Computed values

RbVMoO6 [P1] by HSE → conventional cell volume 547.6 Å³, number of formula units Z 4, volume per atom 15.21 Å³